YPdGa2 (R-3m) was studied in GGA-PBEsol, where its lowest optical phonon at the zone centre (negative if imaginary) equals 104.6 cm⁻¹, its resistivity from phonons at 300 K (in the basal plane) equals 22.07 μΩ cm, its resistivity from phonons at 300 K (along c) equals 56.78 μΩ cm, its electron-phonon coupling constant λ equals 0.509 and its electrons' mean free path at 300 K equals 5.681 nm. Within LDA, PdO2F (C2221) is found to have a lowest optical phonon at the zone centre (negative if imaginary) of 134.4 cm⁻¹. Within r²SCAN, ordered Cd0.5Mg0.5S (Pmn2_1) is found to have a lowest optical phonon at the zone centre (negative if imaginary) of 50.31 cm⁻¹, a mean electronic relative permittivity of 4.514 and a long-wavelength refractive index (mean over directions) of 2.125. Within PET-OMat-S (machine-learned potential), MgHgZn2Te4 (P3m1) (-2% biaxial strain in the (0001) plane) is found to have a lowest optical phonon at the zone centre (negative if imaginary) of 23.62 cm⁻¹. Sc3As2S (Immm) ((100) plane strained biaxially by -1%) was studied in GGA-PBEsol, where its lowest optical phonon at the zone centre (negative if imaginary) equals 111.8 cm⁻¹. RbLi2YCl6 (R-3) was studied in SG4, where its lowest optical phonon at the zone centre (negative if imaginary) equals 45.04 cm⁻¹, its mean electronic relative permittivity equals 2.527, its long-wavelength refractive index (mean over directions) equals 1.590 and its birefringence (extraordinary less ordinary index) equals -0.105. Within r²SCAN, NbTaGa2O8 (Cmmm) is found to have a lowest optical phonon at the zone centre (negative if imaginary) of -30.46 cm⁻¹, a mean electronic relative permittivity of 4.918 and a long-wavelength refractive index (mean over directions) of 2.218. MnCrNb2 (Fm-3m) was studied in GGA-PBEsol, where its lowest optical phonon at the zone centre (negative if imaginary) equals 238.0 cm⁻¹. Within optPBE-vdW, GaCl (C2/m) (sheared by +1.2% between the [100] and [010] axes) is found to have a lowest optical phonon at the zone centre (negative if imaginary) of 50.74 cm⁻¹. SnCaS3 (R-3c) was studied in GGA-PBEsol, where its lowest optical phonon at the zone centre (negative if imaginary) equals -133.0 cm⁻¹. Zn3Cd4S7 (R3m) was studied in PET-OMat-S (machine-learned potential), where its lowest optical phonon at the zone centre (negative if imaginary) equals 26.73 cm⁻¹, its mean lattice thermal conductivity at 300 K equals 6.686 W/(m K), its lattice thermal conductivity across the c axis at 300 K equals 6.741 W/(m K), its lattice thermal conductivity along the c axis at 300 K equals 6.576 W/(m K) and its mean lattice thermal conductivity at 300 K with a single isotope of each element equals 6.898 W/(m K). Within GGA-PBEsol, Zn3STe2 (Cmc2_1) is found to have a lowest optical phonon at the zone centre (negative if imaginary) of 46.26 cm⁻¹, a mean electronic relative permittivity of 8.029, a mean lattice thermal conductivity at 300 K of 9.316 W/(m K), a mean lattice thermal conductivity at 300 K with a single isotope of each element of 9.742 W/(m K) and a long-wavelength refractive index (mean over directions) of 2.834.